Computed values

Ca12MgZn6 (Im-3, no. 204); DFT-r2SCAN; elastic constant C11: 40.7 GPa; elastic constant C12: 17.7 GPa; elastic constant C44: 10.8 GPa
GaN (gallium mononitride), aluminum–scandium defect pair (Al_Ga–Sc_Ga); DFT-r2SCAN; binding energy E_b for Al_Ga⁰ + Sc_Ga⁰ → (Al_Ga–Sc_Ga)⁰ (energy released on pairing): 0.03 eV
Zr3TiF15 (C2/c, no. 15); r2SCAN+U; average Zr Bader charge: 2.95 e; average Ti Bader charge: 2.26 e; average F Bader charge: -0.74 e
Ti2Ni2RhIrGa2 (P-4m2); DFT-r2SCAN; unsigned on-site spin magnetic moment (Ni, w/ SOC): 0.67 μB